DFT results

- Cu2Ba2SeSF2 (P4mm): r2SCAN vibrational entropy (50 K) 46.4 J/(mol K), vibrational entropy (100 K) 120.0 J/(mol K), vibrational entropy (200 K) 231.2 J/(mol K), vibrational entropy (298 K) 304.8 J/(mol K), vibrational entropy (600 K) 440.8 J/(mol K), vibrational entropy (1000 K) 541.6 J/(mol K)
- ZnI2O6 (P21): r2SCAN vibrational entropy (50 K) 23.4 J/(mol K), vibrational entropy (100 K) 69.3 J/(mol K), vibrational entropy (200 K) 152.1 J/(mol K), vibrational entropy (298 K) 216.9 J/(mol K), vibrational entropy (600 K) 351.9 J/(mol K), vibrational entropy (1000 K) 461.7 J/(mol K)
- SiSeS (Ima2): r²SCAN+rVV10 vibrational entropy (50 K) 15.0 J/(mol K), vibrational entropy (100 K) 34.5 J/(mol K), vibrational entropy (200 K) 65.7 J/(mol K), vibrational entropy (298 K) 89.1 J/(mol K), vibrational entropy (600 K) 136.8 J/(mol K), vibrational entropy (1000 K) 174.0 J/(mol K)
- hexagonal Y2O3 (P-3m1): r2SCAN vibrational entropy (50 K) 6.0 J/(mol K), vibrational entropy (100 K) 25.5 J/(mol K), vibrational entropy (200 K) 69.0 J/(mol K), vibrational entropy (298 K) 105.5 J/(mol K), vibrational entropy (600 K) 183.0 J/(mol K), vibrational entropy (1000 K) 244.5 J/(mol K) [experimental value: Y2O3 (cubic, Ia-3): standard entropy = 99 J/(mol K) (298 K)]
- cubic MnCsF3 (Pm-3m): r²SCAN+U vibrational entropy (50 K) 14.5 J/(mol K), vibrational entropy (100 K) 49.0 J/(mol K), vibrational entropy (200 K) 111.0 J/(mol K), vibrational entropy (298 K) 155.0 J/(mol K), vibrational entropy (600 K) 238.5 J/(mol K), vibrational entropy (1000 K) 301.5 J/(mol K)
- FeSi2 (P4/mmm): r2SCAN vibrational entropy (50 K) 1.2 J/(mol K), vibrational entropy (100 K) 9.3 J/(mol K), vibrational entropy (200 K) 35.1 J/(mol K), vibrational entropy (298 K) 57.9 J/(mol K), vibrational entropy (600 K) 105.0 J/(mol K), vibrational entropy (1000 K) 142.2 J/(mol K) [experimental value: FeSi2 (β-lebeauite, Cmce): standard entropy = 13.3 cal/(mol K) (298 K)]
- Cu2TlO2 (Imma): r2SCAN vibrational entropy (50 K) 29.0 J/(mol K), vibrational entropy (100 K) 64.5 J/(mol K), vibrational entropy (200 K) 118.0 J/(mol K), vibrational entropy (298 K) 157.5 J/(mol K), vibrational entropy (600 K) 236.5 J/(mol K), vibrational entropy (1000 K) 298.5 J/(mol K)
- AuGeAs (C2): r2SCAN vibrational entropy (50 K) 14.1 J/(mol K), vibrational entropy (100 K) 39.0 J/(mol K), vibrational entropy (200 K) 79.2 J/(mol K), vibrational entropy (298 K) 106.5 J/(mol K), vibrational entropy (600 K) 156.9 J/(mol K), vibrational entropy (1000 K) 195.0 J/(mol K)
- RbIO2F2 (Pca21): r2SCAN vibrational entropy (50 K) 35.4 J/(mol K), vibrational entropy (100 K) 81.0 J/(mol K), vibrational entropy (200 K) 148.2 J/(mol K), vibrational entropy (298 K) 196.2 J/(mol K), vibrational entropy (600 K) 290.4 J/(mol K), vibrational entropy (1000 K) 364.2 J/(mol K)
- Sr3As2 (P-3m1): r²SCAN+rVV10 vibrational entropy (50 K) 35.0 J/(mol K), vibrational entropy (100 K) 90.5 J/(mol K), vibrational entropy (200 K) 166.5 J/(mol K), vibrational entropy (298 K) 214.0 J/(mol K), vibrational entropy (600 K) 300.0 J/(mol K), vibrational entropy (1000 K) 363.5 J/(mol K)
- Ba4Fe2S4I5 (I4/m): r²SCAN+rVV10 vibrational entropy (50 K) 128 J/(mol K), vibrational entropy (100 K) 290 J/(mol K), vibrational entropy (200 K) 504 J/(mol K), vibrational entropy (298 K) 642 J/(mol K), vibrational entropy (600 K) 897 J/(mol K), vibrational entropy (1000 K) 1086 J/(mol K)
- SnNaP (P63mc): r²SCAN+rVV10 vibrational entropy (50 K) 15.0 J/(mol K), vibrational entropy (100 K) 40.5 J/(mol K), vibrational entropy (200 K) 80.4 J/(mol K), vibrational entropy (298 K) 107.4 J/(mol K), vibrational entropy (600 K) 157.8 J/(mol K), vibrational entropy (1000 K) 195.6 J/(mol K)
- BiCsO2 (C2/c): r2SCAN vibrational entropy (50 K) 30.8 J/(mol K), vibrational entropy (100 K) 64.4 J/(mol K), vibrational entropy (200 K) 111.6 J/(mol K), vibrational entropy (298 K) 144.8 J/(mol K), vibrational entropy (600 K) 210.0 J/(mol K), vibrational entropy (1000 K) 259.6 J/(mol K)
- SnHfO4 (Cmmm): r2SCAN vibrational entropy (50 K) 6.6 J/(mol K), vibrational entropy (100 K) 27.0 J/(mol K), vibrational entropy (200 K) 72.6 J/(mol K), vibrational entropy (298 K) 113.4 J/(mol K), vibrational entropy (600 K) 202.2 J/(mol K), vibrational entropy (1000 K) 274.8 J/(mol K)
- BeCN2 (I-42d): r2SCAN vibrational entropy (50 K) 0.8 J/(mol K), vibrational entropy (100 K) 6.0 J/(mol K), vibrational entropy (200 K) 22.8 J/(mol K), vibrational entropy (298 K) 40.8 J/(mol K), vibrational entropy (600 K) 88.0 J/(mol K), vibrational entropy (1000 K) 130.8 J/(mol K)
- SnB5O7F3 (Cmc21): r2SCAN vibrational entropy (50 K) 27 J/(mol K), vibrational entropy (100 K) 74 J/(mol K), vibrational entropy (200 K) 162 J/(mol K), vibrational entropy (298 K) 238 J/(mol K), vibrational entropy (600 K) 430 J/(mol K), vibrational entropy (1000 K) 608 J/(mol K)
- SrKPS4 (Pnma): r²SCAN+rVV10 vibrational entropy (50 K) 33.6 J/(mol K), vibrational entropy (100 K) 86.8 J/(mol K), vibrational entropy (200 K) 169.4 J/(mol K), vibrational entropy (298 K) 227.5 J/(mol K), vibrational entropy (600 K) 341.6 J/(mol K), vibrational entropy (1000 K) 428.4 J/(mol K)
- Al3AsTe3 (Cm): r²SCAN+rVV10 vibrational entropy (50 K) 37.1 J/(mol K), vibrational entropy (100 K) 92.4 J/(mol K), vibrational entropy (200 K) 178.5 J/(mol K), vibrational entropy (298 K) 240.1 J/(mol K), vibrational entropy (600 K) 356.3 J/(mol K), vibrational entropy (1000 K) 443.8 J/(mol K)
- ordered Cd0.75Zn0.25Se (P-43m): r²SCAN+rVV10 vibrational entropy (50 K) 15.2 J/(mol K), vibrational entropy (100 K) 35.0 J/(mol K), vibrational entropy (200 K) 64.0 J/(mol K), vibrational entropy (298 K) 82.6 J/(mol K), vibrational entropy (600 K) 116.8 J/(mol K), vibrational entropy (1000 K) 142.2 J/(mol K)
- Al7C3N3 (P63mc): r2SCAN vibrational entropy (50 K) 3 J/(mol K), vibrational entropy (100 K) 18 J/(mol K), vibrational entropy (200 K) 81 J/(mol K), vibrational entropy (298 K) 151 J/(mol K), vibrational entropy (600 K) 328 J/(mol K), vibrational entropy (1000 K) 480 J/(mol K)
- TlLu(CO3)2 (C2/c): r2SCAN vibrational entropy (50 K) 40 J/(mol K), vibrational entropy (100 K) 94 J/(mol K), vibrational entropy (200 K) 177 J/(mol K), vibrational entropy (298 K) 237 J/(mol K), vibrational entropy (600 K) 367 J/(mol K), vibrational entropy (1000 K) 480 J/(mol K)
- PtCaF6 (P-31c): r2SCAN vibrational entropy (50 K) 24.8 J/(mol K), vibrational entropy (100 K) 66.4 J/(mol K), vibrational entropy (200 K) 144.0 J/(mol K), vibrational entropy (298 K) 204.8 J/(mol K), vibrational entropy (600 K) 329.6 J/(mol K), vibrational entropy (1000 K) 428.0 J/(mol K)
- Ba2Sr2Bi2O (I4/mmm): r²SCAN+rVV10 vibrational entropy (50 K) 62.3 J/(mol K), vibrational entropy (100 K) 144.9 J/(mol K), vibrational entropy (200 K) 250.6 J/(mol K), vibrational entropy (298 K) 317.1 J/(mol K), vibrational entropy (600 K) 437.5 J/(mol K), vibrational entropy (1000 K) 525.7 J/(mol K)
- aragonite-type LaBO3: r2SCAN vibrational entropy (50 K) 6.0 J/(mol K), vibrational entropy (100 K) 24.5 J/(mol K), vibrational entropy (200 K) 62.5 J/(mol K), vibrational entropy (298 K) 92.5 J/(mol K), vibrational entropy (600 K) 159.5 J/(mol K), vibrational entropy (1000 K) 217.5 J/(mol K)
- YCu3O8Se2Cl (Pmmn): r2SCAN vibrational entropy (50 K) 38 J/(mol K), vibrational entropy (100 K) 111 J/(mol K), vibrational entropy (200 K) 244 J/(mol K), vibrational entropy (298 K) 351 J/(mol K), vibrational entropy (600 K) 579 J/(mol K), vibrational entropy (1000 K) 760 J/(mol K)
- Nd2CoPtO6 (P21/c): r²SCAN+U vibrational entropy (50 K) 16 J/(mol K), vibrational entropy (100 K) 57 J/(mol K), vibrational entropy (200 K) 144 J/(mol K), vibrational entropy (298 K) 216 J/(mol K), vibrational entropy (600 K) 370 J/(mol K), vibrational entropy (1000 K) 493 J/(mol K)
- TiCa6O8 (Fm-3m): r2SCAN vibrational entropy (50 K) 8 J/(mol K), vibrational entropy (100 K) 48 J/(mol K), vibrational entropy (200 K) 171 J/(mol K), vibrational entropy (298 K) 280 J/(mol K), vibrational entropy (600 K) 513 J/(mol K), vibrational entropy (1000 K) 698 J/(mol K)
- SrSi6 (Cmcm): r2SCAN vibrational entropy (50 K) 12.6 J/(mol K), vibrational entropy (100 K) 47.6 J/(mol K), vibrational entropy (200 K) 119.7 J/(mol K), vibrational entropy (298 K) 175.7 J/(mol K), vibrational entropy (600 K) 289.1 J/(mol K), vibrational entropy (1000 K) 375.9 J/(mol K)
- LuRbSe2 (R-3m): r²SCAN+rVV10 vibrational entropy (50 K) 25.6 J/(mol K), vibrational entropy (100 K) 69.6 J/(mol K), vibrational entropy (200 K) 130.4 J/(mol K), vibrational entropy (298 K) 168.4 J/(mol K), vibrational entropy (600 K) 237.2 J/(mol K), vibrational entropy (1000 K) 287.6 J/(mol K)
- Ag2GaS3 (Cc): r2SCAN vibrational entropy (50 K) 39.6 J/(mol K), vibrational entropy (100 K) 87.6 J/(mol K), vibrational entropy (200 K) 163.8 J/(mol K), vibrational entropy (298 K) 216.6 J/(mol K), vibrational entropy (600 K) 316.8 J/(mol K), vibrational entropy (1000 K) 392.4 J/(mol K)
- ordered AgInSe0.5S1.5 (C2): r²SCAN+rVV10 vibrational entropy (50 K) 33.6 J/(mol K), vibrational entropy (100 K) 69.2 J/(mol K), vibrational entropy (200 K) 122.4 J/(mol K), vibrational entropy (298 K) 158.4 J/(mol K), vibrational entropy (600 K) 225.6 J/(mol K), vibrational entropy (1000 K) 276.0 J/(mol K)
- Ir2HgS4 (Fd-3m): r2SCAN vibrational entropy (50 K) 23.8 J/(mol K), vibrational entropy (100 K) 63.0 J/(mol K), vibrational entropy (200 K) 137.2 J/(mol K), vibrational entropy (298 K) 193.9 J/(mol K), vibrational entropy (600 K) 308.0 J/(mol K), vibrational entropy (1000 K) 394.8 J/(mol K)